Calculated properties

Pt8B2P in C2/m by r2SCAN meta-GGA => volume of the conventional unit cell (Z = 2) 313.3 Å³, volume per atom 14.24 Å³
Ag3B2 in P-3 by r2SCAN meta-GGA => volume of the conventional unit cell 796.8 Å³, number of formula units Z 12
NaMgBO3 in C2/c by MACE-MPA-0 (machine-learned potential) => volume of the conventional unit cell (24 atoms) 249.2 Å³, volume per atom 10.38 Å³
NiCuAl2 in P4/mmm by DFT (PBEsol) => volume of the conventional unit cell 48.93 Å³, number of formula units Z 1
Ag2GeWSe6 in R3 by DFT (PBEsol) => volume of the conventional unit cell (hexagonal axes, 30 atoms) 661.9 Å³
CZTS in I-4 by SevenNet-l3i5 (machine-learned potential) => volume of the conventional unit cell (16 atoms) 326.2 Å³, volume per atom 20.39 Å³
Al2CS in I-42d by r2SCAN meta-GGA => volume of the conventional unit cell 242.9 Å³, number of formula units Z 4, volume per atom 15.18 Å³
Sr2Ac4O5S3 in R-3m by r2SCAN meta-GGA => volume of the conventional unit cell (hexagonal axes, 42 atoms) 930.3 Å³